Calculations on Cu3S4Sb (P-43m) with HSE06 yield a unit-cell volume of 192.8 Å³ and a number of atoms in the cell of 8.
Calculations on BaSr2Ti3O9 (P-3m1) with PBEsol yield a unit-cell volume of 181.0 Å³ and a number of atoms in the cell of 15.
Calculations on Cu2P2O7 (P21/c) with SevenNet-0 (machine-learned potential) yield a unit-cell volume (22 atoms) of 248.8 Å³.
With r2SCAN+rVV10, we obtain for InNbTe3 (Pnma) a unit-cell volume of 576.6 Å³, a number of formula units Z of 4 and a volume per atom of 28.83 Å³.
With r²SCAN, we obtain for Nd2ZnTiO6 (P21/c) a unit-cell volume (20 atoms) of 241.4 Å³ and a volume per atom of 12.07 Å³.
With HSE06, we obtain for Au2V3 (I4/mmm) a unit-cell volume of 146.7 Å³ and a number of atoms in the cell of 10.
With r2SCAN+rVV10, we obtain for C8H26In2N4 (P-1) a unit-cell volume (Z = 1) of 353.0 Å³.
Calculations on C3Ca2 (P2_1/c) with r²SCAN yield a unit-cell volume (Z = 2) of 146.1 Å³.
Calculations on chalcopyrite copper gallium diselenide (I-42d) with PBE yield a unit-cell volume (16 atoms) of 363.3 Å³.
With LDA, we obtain for C6H10N22O4 (P-1) a unit-cell volume of 396.0 Å³ and a number of formula units Z of 1.
Calculations on MgO2Zn (Pmn2_1) with revPBE+D3 yield a unit-cell volume (8 atoms) of 99.29 Å³.
With PET-OMat-S (machine-learned potential), we obtain for Mn2NiPd (P4/nmm) (remark: not the ground state) a unit-cell volume of 105.5 Å³ and a number of atoms in the cell of 8.
Calculations on PmRbTe2 (R-3m) with r2SCAN+rVV10 yield a unit-cell volume (hexagonal axes, 12 atoms) of 460.4 Å³.
Calculations on AgLa3O6 (P2/m) with MACE-MPA-0 (machine-learned potential) yield a unit-cell volume of 158.9 Å³ and a number of atoms in the cell of 10.
With r²SCAN, we obtain for Fe11WY (Imm2) a unit-cell volume of 347.1 Å³ and a number of formula units Z of 2.
Calculations on Sr2NiOsO6 (P4/mmm) with PET-OMat-S (machine-learned potential) yield a unit-cell volume (Z = 1) of 126.7 Å³ and a volume per atom of 12.67 Å³.